First-principles data

When Pd₂Se [I4/mmm, #139] is calculated with r²SCAN, the unit cell volume (12 atoms) is 248.3 Å³.
We ran r²SCAN on TlNaS [R3̄m, #166] and found that its unit cell volume (hexagonal axes) is 489.2 Å³, its number of formula units Z is 6 and its volume per atom is 27.18 Å³.
We ran PET-OMAD-S (machine-learned potential) on HfSiC₂ [P6₃mc, #186] and found that its unit cell volume (8 atoms) is 104.4 Å³.
We ran PET-MAD-S 1.6 (machine-learned potential) on WSe₃ (tungsten triselenide) [P4̄2₁m, #113] and found that its unit cell volume is 620.2 Å³ and its number of formula units Z is 4.
When LiB6C [Amm2] is calculated with r²SCAN, the unit cell volume (32 atoms) is 237.8 Å³.
We ran GGA-PBEsol on ZnCd₃S₂Te₂ [P3m1, #156] and found that its unit cell volume is 221.6 Å³ and its number of atoms in the cell is 8.
We ran HSEsol on Ag2S [Cmcm] and found that its unit cell volume (Z = 4) is 245.3 Å³.
We ran SevenNet-0 (machine-learned potential) on Pb₂SSe [P4/mmm, #123] and found that its unit cell volume is 114.3 Å³ and its number of formula units Z is 1.
When Al₂Te₂BrI [Cm, #8] is calculated with optPBE-vdW, the unit cell volume is 438.6 Å³ and the number of formula units Z is 2.
We ran revTPSS on MgAgAuY [F4̄3m, #216] and found that its unit cell volume is 326.1 Å³, its number of formula units Z is 4 and its volume per atom is 20.38 Å³.
When CdZnTe₂ [R3m, #160] is calculated with MACE-MPA-0 (machine-learned potential), the unit cell volume (hexagonal axes) is 797.3 Å³ and the number of formula units Z is 6.
We ran PET-OMat-S+D3(BJ) (machine-learned potential) on ScBi2SeS3Cl [Cm] (remark: doubtful: it relaxed to a cell whose proportions differ from the given one's by over 8%) and found that its unit cell volume (Z = 2) is 368.8 Å³.